Formula, Space group, System, Functional, Remark, Result
cubic cesium hexafluorostannate, "Fm-3m, cubic", -, r2SCAN, -, average ε∞ 2.037; long-wavelength refractive index n∞ averaged over polarisation directions 1.427; linear birefringence (e-ray index minus o-ray index) 0.000
cubic MgY₂O₄, "Fd-3m, cubic", -, AM05, -, average ε∞ 3.709; long-wavelength refractive index n∞ averaged over polarisation directions 1.926; linear birefringence (e-ray index minus o-ray index) 0.000
orthorhombic TiGeSi₂O₈, "Immm, orthorhombic", -, PBEsol, -, average ε∞ 4.814; long-wavelength refractive index n∞ averaged over polarisation directions 2.194
monoclinic SnPbCd₂SeTe₃, "Pm, monoclinic", -, PBEsol, doubtful, average ε∞ 12.29; long-wavelength refractive index n∞ averaged over polarisation directions 3.506
monoclinic ordered Ba₀.₂₅Sr₀.₇₅C₂, "C2, monoclinic", -, r²SCAN+D3(BJ)-ATM, -, average ε∞ 3.371; long-wavelength refractive index n∞ averaged over polarisation directions 1.836
K3YNb2O8, P-3m1, -, PBEsol, -, average ε∞ 3.269; long-wavelength refractive index n∞ averaged over polarisation directions 1.808; linear birefringence (e-ray index minus o-ray index) 0.033
rhombohedral ordered In₀.₄Al₀.₆N, "R3m, rhombohedral", "+2% biaxial strain in the (0001) plane, other dimensions held", PBEsol, doubtful, average ε∞ 6.193; long-wavelength refractive index n∞ averaged over polarisation directions 2.489
monoclinic Y₂SiGeO₇, "P2₁/m, monoclinic", -, r2SCAN, -, average ε∞ 3.238; long-wavelength refractive index n∞ averaged over polarisation directions 1.799
triclinic CsSnTe₃, "P-1, triclinic", -, PBEsol, doubtful, average ε∞ 10.07; long-wavelength refractive index n∞ averaged over polarisation directions 3.174
monoclinic Sr₂CaSnTe₄, "P2/m, monoclinic", -, PBEsol, -, average ε∞ 8.665; long-wavelength refractive index n∞ averaged over polarisation directions 2.944
cubic Cs₂RbRhCl₆, "Fm-3m, cubic", +1.5% shear strain between [110] and [001], PBEsol, -, average ε∞ 3.172; long-wavelength refractive index n∞ averaged over polarisation directions 1.781
tetragonal ZnSiSb₂, "I-42d, tetragonal", -, r2SCAN, doubtful, average ε∞ 14.30; long-wavelength refractive index n∞ averaged over polarisation directions 3.782
orthorhombic Al₂GaBAs₄, "Pmm2, orthorhombic", -, PBEsol+D4, doubtful, average ε∞ 11.54; long-wavelength refractive index n∞ averaged over polarisation directions 3.398
orthorhombic CsAlSe₂, "Ama2, orthorhombic", -, r2SCAN, -, average ε∞ 3.316; long-wavelength refractive index n∞ averaged over polarisation directions 1.821
trigonal NaLi₂AcP₂, "P-3m1, trigonal", -4.5% biaxial strain in the (0001) plane, PBEsol, doubtful, average ε∞ 11.47; long-wavelength refractive index n∞ averaged over polarisation directions 3.386
orthorhombic ordered BaScAgTe₂.₅Se₀.₅, "Amm2, orthorhombic", -, PBEsol, doubtful, average ε∞ 11.25; long-wavelength refractive index n∞ averaged over polarisation directions 3.354
monoclinic CsRb₂InBr₄, "P2/m, monoclinic", -, PBEsol, -, average ε∞ 3.166; long-wavelength refractive index n∞ averaged over polarisation directions 1.779
rhombohedral BaSb₂As₂O₁₁, "R-3m, rhombohedral", -, PBEsol, doubtful, average ε∞ 3.672; long-wavelength refractive index n∞ averaged over polarisation directions 1.916
triclinic ordered Ba₀.₅Ca₀.₅Se₀.₅S₀.₅, "P1, triclinic", -, r2SCAN, -, average ε∞ 4.798; long-wavelength refractive index n∞ averaged over polarisation directions 2.191
Ag4Cl3Br, I-42m, -, r²SCAN+D3(BJ), -, average ε∞ 3.692; long-wavelength refractive index n∞ averaged over polarisation directions 1.921